r2SCAN+U gives MgMn₅Ti(PO₄)₆ (space group P1, triclinic) a unit cell volume of 464.7 Å³, a number of formula units Z of 1 and a volume per atom of 12.56 Å³.
SCAN gives MnP-type IrSi (space group Pnma) a unit cell volume of 111.4 Å³ and a number of atoms in the cell of 8.
HSE06+D3 gives Sc₄Se₃Te₃ (space group R3̄m, rhombohedral) a unit cell volume (hexagonal axes, 30 atoms) of 818.1 Å³.
DFT-PBEsol gives NaInF₄ (space group R3̄m, rhombohedral) a unit cell volume (hexagonal axes) of 230.5 Å³ and a number of atoms in the cell of 18.
DFT-r2SCAN gives Sc₃NiAl₃Si₂ (space group P6̄2m, hexagonal) a unit cell volume of 147.8 Å³, a number of formula units Z of 1 and a volume per atom of 16.42 Å³.
DFT-r2SCAN predicts that Pd3PtAl3Ge (space group R3) has a unit cell volume (hexagonal axes) of 350.2 Å³ and a number of formula units Z of 3.
DFT-PBEsol gives Zr2C (space group R-3m) a unit cell volume (hexagonal axes, 9 atoms) of 151.0 Å³.
DFT (LDA) predicts that RbTlO₂ (space group R3̄m, rhombohedral) has a unit cell volume (hexagonal axes) of 191.1 Å³ and a number of atoms in the cell of 12.
HSEsol gives CdIn16Ge7Te32 (space group I-4) a unit cell volume (Z = 2) of 3930 Å³.
PBE+D3(BJ) gives B1 BaS a unit cell volume of 259.9 Å³ and a number of atoms in the cell of 8.
DFT-HSE06 predicts that LaAuZnGa₂ (space group I4̄m2, tetragonal) has a unit cell volume of 203.6 Å³ and a number of formula units Z of 2.
r2SCAN+rVV10 predicts that Ti₅Te₆ (space group C2/m, monoclinic) has a unit cell volume of 532.6 Å³ and a number of formula units Z of 2.
DFT-r2SCAN predicts that Hf₄Mn₃Ru (space group P4/mmm, tetragonal) has a unit cell volume (8 atoms) of 131.5 Å³.
DFT-HSE06 gives BaSrGa₂Al₂ (space group P4mm, tetragonal) a unit cell volume of 160.0 Å³, a number of formula units Z of 1 and a volume per atom of 26.66 Å³.
BEEF-vdW gives IrSe₂ (space group Pnma, orthorhombic) a unit cell volume of 493.9 Å³ and a number of atoms in the cell of 24.
PET-OMAD-S (machine-learned potential) gives Pd₆Bi₃SbSe₄ (space group Cm, monoclinic) a unit cell volume of 587.7 Å³, a number of atoms in the cell of 28 and a volume per atom of 20.99 Å³.
DFT-PBEsol predicts that Cu₂GaBS₄ (space group C2, monoclinic) (remark: doubtful: it relaxed to a cell whose proportions differ from the given one's by over 8%) has a unit cell volume (Z = 2) of 258.1 Å³ and a volume per atom of 16.13 Å³.
DFT-PBEsol predicts that CsGaOSe (space group Pmm2, orthorhombic) has a unit cell volume of 99.23 Å³ and a number of atoms in the cell of 4.
DFT-r2SCAN predicts that Ti₃RuCN₃ (space group P4mm, tetragonal) has a unit cell volume of 77.99 Å³ and a number of atoms in the cell of 8.
SevenNet-l3i5 (machine-learned potential) gives Lu₅Se₄P (space group I4/mmm, tetragonal) a unit cell volume (Z = 2) of 444.5 Å³ and a volume per atom of 22.22 Å³.
DFT-r2SCAN gives Li₄Mg₂GaAl (space group R3m, rhombohedral) a unit cell volume (hexagonal axes) of 422.9 Å³ and a number of atoms in the cell of 24.
DFT-HSE06 predicts that PdPtAuCu2 (space group Cm) has a unit cell volume of 144.2 Å³, a number of atoms in the cell of 10 and a volume per atom of 14.42 Å³.
DFT-PBEsol gives BaGaGe (space group P-6m2) a unit cell volume (3 atoms) of 80.54 Å³ and a volume per atom of 26.85 Å³.
DFT-r2SCAN predicts that La₂MgPd₃Sn₄ (space group P4̄m2, tetragonal) has a unit cell volume (Z = 1) of 233.8 Å³.